DFT results

Formula & Space group & Theory & Result \\
\hline
Ag1 Se4 Sr2 Y1 & P2/m & DFT-HSE06 & unit cell volume (Z = 1) 218.7 Å³ \\
Ba2 Se1 Te1 & P4/mmm & DFT-r2SCAN & unit cell volume 162.2 Å³; number of formula units Z 1; volume per atom 40.55 Å³ \\
Co1 Mo3 P4 & Pnnm & r2SCAN+rVV10 & unit cell volume (16 atoms) 225.4 Å³; volume per atom 14.09 Å³ \\
Mn1 O6 W2 & P1 & PBE+U & unit cell volume (Z = 3) 337.0 Å³ \\
C1 Ge4 Si2 Sn1 & Pm & DFT-PBEsol & unit cell volume (Z = 1) 160.2 Å³ \\
Ge2 Hf1 O8 Pb1 & Cmmm & DFT-r2SCAN & unit cell volume (Z = 2) 270.2 Å³ \\
lithium tetrafluoroberyllate & Fd-3m & DFT-r2SCAN & unit cell volume 460.3 Å³; number of formula units Z 8 \\
Pd2 Ru1 Sc4 Zn1 & R-3m & DFT-PBEsol & unit cell volume (hexagonal axes) 411.8 Å³; number of formula units Z 3; volume per atom 17.16 Å³ \\